aluminium niobate (F4̄3m) by r²SCAN+D3(BJ)-ATM → minimum optical phonon frequency ω_min at the Γ point (imaginary modes negative) 29.07 cm⁻¹, ε_∞ (isotropic average) 2.224, mean long-wavelength refractive index 1.491, double refraction (n_e − n_o) 0.000
ordered AlP₀.₅As₀.₅ (Pmc2₁), at 4 GPa by DFT-r2SCAN → minimum optical phonon frequency ω_min at the Γ point (imaginary modes negative) 74.99 cm⁻¹, directionally averaged lattice thermal conductivity κ_L at 300 K 51.12 W m-1 K-1, lattice thermal conductivity (κ_xx + κ_yy + κ_zz)/3 at 300 K with one isotope per element 51.12 W m-1 K-1
PdAu₂Cr (P4/mmm) by DFT-HSE06 → minimum optical phonon frequency ω_min at the Γ point (imaginary modes negative) 95.51 cm⁻¹
krypton (P6₃/mmc), at 2 GPa by r²SCAN+D3(BJ) → minimum optical phonon frequency ω_min at the Γ point (imaginary modes negative) 41.73 cm⁻¹